First-principles data

r2SCAN gives Bi₂CaO₆ (#162) a cell volume V (Z = 1) of 133.4 Å³. r2SCAN gives VO₅As (#62) a cell volume V (Z = 4) of 362.6 Å³. PBEsol gives NbPt (Pmma) a cell volume V (4 atoms) of 63.64 Å³. SevenNet-0 (machine-learned potential) predicts that ZnHOF (Pmn21) has a cell volume V (8 atoms) of 75.90 Å³. r2SCAN+rVV10 predicts that C₂₅H₂₅BrO₅ (#1) has a cell volume V of 548.8 Å³ and a number of formula units Z of 1. r2SCAN predicts that Cd₂Zn₂RhY (#44) has a cell volume V of 214.6 Å³ and a number of formula units Z of 2. vdW-DF3-opt2 gives CeB₆ (#221) a cell volume V (7 atoms) of 69.02 Å³ and a volume per atom of 9.860 Å³. PET-OMat-S (machine-learned potential) predicts that Cu₂Ni (#139) has a cell volume V (Z = 2) of 68.20 Å³. r2SCAN gives LaCd2SbO6 (R3) a cell volume V (hexagonal axes) of 405.0 Å³, a number of formula units Z of 3 and a volume per atom of 13.50 Å³. PBE gives NaBO2 (R-3c) a cell volume V (hexagonal axes) of 820.1 Å³, a number of formula units Z of 18 and a volume per atom of 11.39 Å³. PBEsol predicts that InZrSc₂ (#123) has a cell volume V of 89.03 Å³ and a number of atoms in the cell of 4. PBE predicts that Ru₂PbBaO₆ (#123) has a cell volume V of 129.4 Å³ and a number of atoms in the cell of 10. SevenNet-0 (machine-learned potential) predicts that Ruddlesden-Popper TiSr₂O₄ (#139) has a cell volume V of 195.3 Å³, a number of formula units Z of 2 and a volume per atom of 13.95 Å³. r2SCAN gives BeZnSn2N4 (I-4) a cell volume V (16 atoms) of 195.7 Å³. SevenNet-0 (machine-learned potential) predicts that TiCrN₂ (#123) has a cell volume V of 37.34 Å³ and a number of atoms in the cell of 4. PET-OMat-S (machine-learned potential) predicts that Cd₇S₄Te₃ (#160) has a cell volume V (hexagonal axes) of 1270 Å³ and a number of formula units Z of 3.